Task: estimate the DFT-r2SCAN result for Co2NiGa4 (I4/mmm, no. 139).
Answer: unit-cell volume 183.0 Å³, number of formula units Z 2 and volume per atom 13.07 Å³

Q: What does DFT-r2SCAN give for Nb2Mn (Cmmm)?
A: The unit-cell volume is 499.5 Å³, the number of formula units Z is 10 and the volume per atom is 16.65 Å³.

Task: estimate the MACE-MPA-0 (machine-learned potential) result for YScO3 (R-3c).
Answer: volume of the conventional unit cell (hexagonal axes, 30 atoms) 383.1 Å³ and volume per atom 12.77 Å³

Q: What does DFT-PBEsol give for vacancy-ordered double perovskite Cs2PtCl6 (Fm-3m)?
A: The conventional cell volume is 1060 Å³ and the number of atoms in the cell is 36.

Q: What does DFT-PBEsol give for TiTa4Mo (P-1, no. 2)?
A: The volume of the conventional unit cell (6 atoms) is 102.0 Å³.

Q: What does r2SCAN+U give for NaMg7GeV15O32 (P1, no. 1)?
A: The unit cell volume is 602.6 Å³ and the number of atoms in the cell is 56.

Task: estimate the DFT-r2SCAN result for HfSi4CGe4 (R3m, no. 160).
Answer: conventional cell volume (hexagonal axes, 30 atoms) 577.4 Å³

Task: estimate the PET-OMat-S (machine-learned potential) result for niobium diboride (NbB2) (R-3m, no. 166).
Answer: unit cell volume (hexagonal axes) 179.6 Å³, number of formula units Z 6 and volume per atom 9.980 Å³

Task: estimate the DFT-PBEsol result for plumbous iodide (PbI2) (Pnma, no. 62).
Answer: cell volume (Z = 4) 445.2 Å³

Task: estimate the DFT-PBE result for 2H-aluminum monophosphide.
Answer: unit-cell volume (Z = 2) 83.62 Å³ and volume per atom 20.91 Å³

Task: estimate the DFT-r2SCAN result for TiTa2NbC2 (Pm, no. 6).
Answer: conventional cell volume 82.07 Å³ and number of formula units Z 1

Q: What does DFT-PBE give for gallium(III) fluoride (GaF3) (R-3c, no. 167)?
A: The unit-cell volume (hexagonal axes) is 299.6 Å³ and the number of formula units Z is 6.

Q: What does SevenNet-0 (machine-learned potential) give for fcc metallic silver?
A: The unit-cell volume (4 atoms) is 72.37 Å³ and the volume per atom is 18.09 Å³.

Task: estimate the DFT-r2SCAN result for Bi12SiO20 (I23).
Answer: cell volume (66 atoms) 1045 Å³ and volume per atom 15.83 Å³

Q: What does DFT-PBE give for KScHfSnO6 (Pm, no. 6)?
A: The volume of the conventional unit cell (Z = 1) is 142.1 Å³.

Task: estimate the PET-OMat-S+D3(BJ) (machine-learned potential) result for Cd4S3Se (R3m, no. 160).
Answer: cell volume V (hexagonal axes, 24 atoms) 624.8 Å³